Simulation summary

Compound  Symmetry  Functional  Result
MgAg$_4$  I4/m, No. 87  r²SCAN+rVV10  volume of the unit cell 171.1 Å³; number of formula units Z 2
sodium arsenide (Na$_3$As)  P6$_3$/mmc, No. 194  r2SCAN  volume of the unit cell 197.4 Å³; number of atoms in the cell 8
UH2Cl2  R-3m  r²SCAN+rVV10  volume of the unit cell (hexagonal axes) 242.1 Å³; number of atoms in the cell 15
MnPt$_3$Ni$_{12}$  P4/mmm, No. 123  PBEsol  volume of the unit cell (Z = 1) 183.4 Å³
MgSn$_2$P$_2$  R$\bar{3}$m, No. 166  HSE06+D3  volume of the unit cell (hexagonal axes, Z = 3) 314.7 Å³
CaLi2  Imma  WC  volume of the unit cell (12 atoms) 326.8 Å³
NaLaTiO$_4$  I4mm, No. 107  HSE06  volume of the unit cell 179.1 Å³; number of formula units Z 2
YCoIn$_5$  P4/mmm, No. 123  r2SCAN  volume of the unit cell 154.0 Å³; number of atoms in the cell 7
KMg$_3$CdP$_3$  Pmm2, No. 25  r2SCAN  volume of the unit cell (Z = 1) 191.3 Å³
Zn3Fe3(AsO4)4  P21/c  r²SCAN+U  volume of the unit cell (Z = 2) 653.1 Å³
manganese tetraboride (MnB$_4$)  Im$\bar{3}$m, No. 229  r2SCAN  volume of the unit cell 87.50 Å³; number of atoms in the cell 10
Mo$_3$SSe$_2$Te$_3$  P3m1, No. 156  rVV10  volume of the unit cell (9 atoms) 210.3 Å³